Computed values

1. TiRu(110) (Pm-3m)/MgO(100) (Fm-3m) interface: r2SCAN+rVV10 with HSE06 band edges (remark: this method failed a lab check: a barrier's change between two metals on one substrate) Schottky barrier height for electrons 2.93 eV, Schottky barrier height for holes 3.77 eV
2. Al0.25Ga0.75As0.5Sb0.5/In0.0625Al0.9375As0.5625Sb0.4375 interface grown on InP(001): HSE06 with spin–orbit coupling barrier height for electrons going from Al0.25Ga0.75As0.5Sb0.5 to In0.0625Al0.9375As0.5625Sb0.4375 0.173 eV, barrier height for holes going from Al0.25Ga0.75As0.5Sb0.5 to In0.0625Al0.9375As0.5625Sb0.4375 0.300 eV, theoretical bandgap of Al0.25Ga0.75As0.5Sb0.5 1.060 eV, theoretical bandgap of In0.0625Al0.9375As0.5625Sb0.4375 1.533 eV
3. BaTiO3(110) (P4mm) on an AlGa3N4(010) (Cm) [wurtzite (11-20)] substrate: r2SCAN+rVV10 work of interfacial separation 1.56 J m⁻², shortest interatomic distance across the interface 1.80 Å, interface dipole -1.58 eV
4. MoO2V (Pc, #7): r2SCAN+U elastic shear modulus 66.4 GPa, tensile modulus 174 GPa, Poisson's ratio 0.31, ρ_calc 5.89 g/cc, bulk modulus (K) 144 GPa, universal anisotropy index (5G_V/GR + KV/KR − 6) 1.1
5. BrCs2N3 (P4/mbm, #127), free carriers (electrons): r2SCAN with spin–orbit coupling Seebeck coefficient at 600 K and a carrier concentration of 1e+18 cm⁻³ -551 uV/K, Seebeck coefficient at 600 K and a carrier concentration of 1e+19 cm⁻³ -354 uV/K, Seebeck coefficient at 600 K and a carrier concentration of 1e+20 cm⁻³ -174 uV/K, Seebeck coefficient at 600 K and a carrier concentration of 1e+21 cm⁻³ -78 uV/K
6. Ge3Ir4SbSr2 (P-4m2, #115): DFT (r2SCAN) avg. Bader charge (Sr) 1.42 e, avg. Bader charge (Ir) -1.05 e, avg. Bader charge (Ge) 0.29 e, avg. Bader charge (Sb) 0.50 e
7. C4La2Mn (Ibam, #72): DFT (r2SCAN) magnetization M 0.0 μ_B/atom
8. Au2IrLa4Rh3 (Cm, #8), +0.75% [100] uniaxial strain: DFT (r2SCAN) lattice parameter a 8.067 Å, unit-cell edge length b 7.859 Å, lattice parameter c 7.619 Å, ρ_calc 10.35 g/cc, average nearest-neighbor distance 2.787 Å, distance from lanthanum to the closest atom in its first coordination shell 2.886 Å
9. melt-quenched amorphous LaSiO (atomic ratio La:Si:O = 18.2:18.2:63.6), Pt-for-Si substitution, site-to-site average: hybrid DFT (HSE06) (remark: this method missed its lab check; a learned potential made the glass) vertical (Franck–Condon) -3 → -4 transition level above the VBM 5.28 eV, vertical CTL (-3 → -4) depth from the CBM 0.55 eV, vertical (Franck–Condon) -4 → -3 transition level above the VBM 2.16 eV, vertical CTL (-4 → -3) depth from the CBM 3.68 eV
10. Mo2S4V (C2/m, #12): hybrid DFT (HSE06) theoretical smallest direct band-gap energy Eg,dir 0.83 eV
11. Nb2Ni (P42/mnm, #136): r2SCAN, Reuss's bound at 300 K Reuss bulk modulus KR at 300 K (r2SCAN) 189.1 GPa
12. AlCNb2 MAX phase (P63/mmc, #194): hybrid DFT (HSE06) elastic stiffness constant C33 313 GPa, elastic stiffness constant C44 152 GPa, elastic stiffness constant C66 116 GPa
13. MnNi2V (I4/mmm, #139): DFT (r2SCAN) slope of ln(magnetic moment) vs. ln(volume) 1.27, bulk modulus (K) 168 GPa
14. Cs2HgPb (Cmcm, #63): DFT (r2SCAN) specific heat at constant volume at 298 K 0.147 J/g·K
15. La2S5Sn (Pbam, #55), La-site vacancy: r2SCAN with HSE06 band edges transition level (+/−) above Ev 0.25 eV, transition level (+/−) below Ec 0.35 eV
16. Mn2Ni9Zr (P4/mmm, #123): DFT (r2SCAN) number of 4d electrons per zirconium atom in filled states 3.3, occupied Zr 4d band center relative to the Fermi level -3.17 eV, number of 3d electrons per manganese atom in filled states 5.7, occupied Mn 3d band center relative to the Fermi level -2.60 eV, number of 3d electrons per nickel atom in filled states 8.8, occupied Ni 3d band center relative to the Fermi level -2.09 eV
17. C16H28MnN10O10 (P-1): r2SCAN+rVV10 conduction-band effective mass 18.00 mₑ
18. InMnNNi2 (P4/mmm, #123): DFT (r2SCAN) Vzz(N) -3.12 ×10²¹ V/m², η of the EFG at N 0.00, magnitude of the N quadrupole coupling constant 1.54 MHz, position of the highest-frequency peak in the nitrogen NQR spectrum 1.16 MHz
19. Mo2Ru3W (P-6m2, #187): SCAN N(E) within ~0.2 eV of EF 0.807 states/eV per atom
20. CsH6IrPb (P3m1, #156): DFT (r2SCAN) minimum optical phonon frequency ω_min at the Γ point (imaginary modes negative) 51.08 cm⁻¹, average ε∞ 4.588, isotropically averaged refractive index n(λ → ∞) 2.142, Δn (ne − no) -0.444
21. Lu2O3 (R-3c, #167), (10-11)-oriented surface, t_film = 9.2 Å: r2SCAN+D3(BJ) surface energy γ 2.2 J m⁻²
22. HgIn4I2Cl2 (C2/m): r2SCAN+rVV10 n-type DOS effective mass 1.3 mₑ, effective density of states at the conduction band edge at 300 K 3.6e+19 per cm³, energy difference between the first and second conduction bands 0.30 eV, effective mass of a hole (m*h) 0.22 mₑ, valence band DOS mass 0.52 mₑ, effective density of states in the valence band at 300 K 9.4e+18 per cm³
23. B2Eu2GeO8 (Pbcn, #60), (001)-oriented surface, top layer B, then a half-occupied layer of Ge, 2 O and O, from the bulk band edges: hybrid DFT (HSE06) surface electron affinity χ 5.8 eV
24. Mn4N12P6S (I-43m, #217): DFT (r2SCAN) Vzz(N) 5.40 ×10²¹ V/m², η of the EFG at N 0.80, magnitude of the N quadrupole coupling constant 2.67 MHz, position of the highest-frequency peak in the nitrogen NQR spectrum 2.54 MHz, Vzz(S) 0.157 ×10²¹ V/m², η of the EFG at S 0.00
25. AuInPdPt (Pmmm, #47): DFT (r2SCAN) number of 4d electrons per palladium atom in filled states 9.4, occupied Pd 4d band center relative to the Fermi level -2.75 eV, number of 5d electrons per platinum atom in filled states 9.1, occupied Pt 5d band center relative to the Fermi level -2.88 eV, number of 5d electrons per gold atom in filled states 9.6, occupied Au 5d band center relative to the Fermi level -4.64 eV
26. Ag3Au3Ge10P12 (R3m, #160): DFT (r2SCAN) heat of formation -0.1 eV/atom
27. FeCo4 (R-3m): DFT (r2SCAN) real part of the dielectric function at 633 nm -1.9, dielectric loss factor ε″ at 633 nm wavelength 13
28. AlCoRu (Cmcm, #63), biaxially strained by -1.6% in the (001) plane: DFT (r2SCAN) V/N 13 A^3/atom
29. AlIn2P3 (I-4m2, #119): DFT (r2SCAN) C11 137 GPa, C12 32.5 GPa, C13 58.0 GPa, C33 109 GPa, C44 50.8 GPa, C66 26.2 GPa
30. Li3MgRu4Zn4 (Cm): BLYP (remark: doubtful: it includes the strain energy of another functional's geometry) heat of formation -0.1 eV/atom
31. CmHCl2 (R3m, #160), calculated at 300 K: r2SCAN+rVV10 median group speed of heat-carrying modes in the direction of best heat conduction 2.0 km s⁻¹, median lifetime of phonons carrying heat along the best-conducting direction 15 ps
32. PaRb3S8 (I-42m, #121): r2SCAN+rVV10 conduction-band effective mass 12.00 mₑ